Calculated properties

When AcPuPO2 (Cmcm) is calculated with DFT-r2SCAN, the hole mass along the a-axis is 0.15 mₑ, the c-axis hole effective mass is 0.67 mₑ and the hole eff. mass (b direction) is 6.4 mₑ.

When C9H3Co2FO6 (C2/c, no. 15) is calculated with r2SCAN+rVV10, the c-axis hole effective mass is 8.2 mₑ.

We ran r2SCAN+U+rVV10 on CsTl2TiBr6 (C2/m, no. 12) and found that its hole mass along the a-axis is 3.0 mₑ and its hole eff. mass (b direction) is 6.2 mₑ.

We ran DFT-r2SCAN on K3GdSi2O7 (P6_3/mcm, no. 193) and found that its in-plane (ab) hole effective mass is 1.9 mₑ and its c-axis hole effective mass is 16 mₑ.

We ran r2SCAN+rVV10 on C6H10MnN8O (P-1, no. 2) and found that its hole eff. mass (b direction) is 1.1 mₑ and its hole mass along the a-axis is 38 mₑ.

When SbAsO4 (C2/c) is calculated with DFT-r2SCAN, the hole effective mass at 5° from the c axis is 2.1 mₑ, the hole eff. mass (b direction) is 7.9 mₑ and the hole effective mass at 5° from the a* axis is 26 mₑ.

We ran DFT-r2SCAN on PaAmO4 (P4/mmm, no. 123) and found that its in-plane (ab) hole effective mass is 3.2 mₑ and its c-axis hole effective mass is 7.0 mₑ.

We ran r2SCAN+U on NiMnTeO6 (P4_2nm, no. 102) and found that its in-plane (ab) hole effective mass is 1.9 mₑ and its c-axis hole effective mass is 4.4 mₑ.

We ran r2SCAN+rVV10 on Rb3Sm2YTe6 (C2/m, no. 12) and found that its hole mass along the a-axis is 0.39 mₑ, its hole eff. mass (b direction) is 0.39 mₑ and its effective hole mass along the ab-plane normal is 2.4 mₑ.

When C14H8Cl4N2OS (P-1) is calculated with r2SCAN+rVV10, the hole effective mass at 21° from the a* axis is 16 mₑ.

We ran r2SCAN+rVV10 on C14H14CdN4S2 (P2_1/c, no. 14) and found that its m_h* at 18° from [101] is 1.1 mₑ, its m_h* at 9° from [10−1] is 3.2 mₑ and its hole eff. mass (b direction) is 6.0 mₑ.

We ran DFT-r2SCAN on K2PaTaO6 (P4mm, no. 99) and found that its in-plane (ab) hole effective mass is 1.8 mₑ.